Computed values

We ran DFT-PBE on monoclinic LuRaCsCl6 (space group Pc, No. 7) and found that its volume per atom is 35.5 Å³ per atom.
When rhombohedral YKF2I2 (space group R3m, No. 160) is calculated with PET-MAD-S 1.6+D3(BJ) (machine-learned potential), the volume per atom is 26.8 Å³ per atom.